Pt<sub>2</sub>PdCu<sub>3</sub> (P4/mmm) was studied in r2SCAN meta-GGA, where its unit cell volume (Z = 1) equals 80.44 Å³.
Within r2SCAN meta-GGA, CoPtP (P4/nmm) is found to have a unit cell volume of 75.24 Å³, a number of atoms in the cell of 6 and a volume per atom of 12.54 Å³.
Within r2SCAN+rVV10, AlGaBi<sub>2</sub>O<sub>8</sub> (Immm) is found to have a unit cell volume of 275.7 Å³, a number of formula units Z of 2 and a volume per atom of 11.49 Å³.
CrIr<sub>2</sub>Rh (I-4m2) was studied in DFT (PBEsol), where its unit cell volume (8 atoms) equals 106.4 Å³.
Cd3ZnSe3Te (Pm) was studied in r2SCAN+SOC, where its unit cell volume equals 229.9 Å³ and its number of formula units Z equals 1.
MoW3Au8 (Imm2) was studied in DFT (PBEsol), where its unit cell volume (24 atoms) equals 391.2 Å³ and its volume per atom equals 16.30 Å³.
Li<sub>3</sub>Lu<sub>6</sub>Ag<sub>3</sub>Mg<sub>20</sub>S<sub>32</sub> (R32) was studied in r2SCAN meta-GGA, where its unit cell volume (hexagonal axes) equals 3550 Å³ and its number of atoms in the cell equals 192.
Within r2SCAN meta-GGA, Ti<sub>3</sub>Pd<sub>2</sub>Al<sub>3</sub> (Pmmm) is found to have a unit cell volume (8 atoms) of 123.6 Å³.
Within r2SCAN meta-GGA, SrCa<sub>3</sub>Pd (Amm2) is found to have a unit cell volume (Z = 4) of 742.6 Å³.
Within PBE+D3(BJ), Mg<sub>4</sub>SO<sub>3</sub> (Pm-3m) is found to have a unit cell volume of 92.75 Å³ and a number of formula units Z of 1.
Within HSE06 hybrid DFT, Ir<sub>3</sub>Rh<sub>3</sub>Al<sub>2</sub> (Pmmm) is found to have a unit cell volume (8 atoms) of 109.6 Å³.
ordered In<sub>0.5</sub>Al<sub>0.5</sub>N (R3m) was studied in PBE+D3, where its unit cell volume (hexagonal axes) equals 316.1 Å³ and its number of atoms in the cell equals 24.
Within r2SCAN+rVV10, Cr<sub>2</sub>TaZrC<sub>4</sub> (P2/m) (remark: not the ground state) is found to have a unit cell volume of 83.87 Å³ and a number of atoms in the cell of 8.
Within r2SCAN meta-GGA, HfTe (P63mc) is found to have a unit cell volume of 111.0 Å³, a number of atoms in the cell of 4 and a volume per atom of 27.75 Å³.
La<sub>2</sub>ZrBe<sub>4</sub> (R-3m) was studied in r2SCAN+rVV10, where its unit cell volume (hexagonal axes) equals 378.0 Å³ and its number of atoms in the cell equals 21.
Within r2SCAN meta-GGA, CaMg<sub>5</sub>Se<sub>6</sub> (C2/m) is found to have a unit cell volume of 514.6 Å³, a number of formula units Z of 2 and a volume per atom of 21.44 Å³.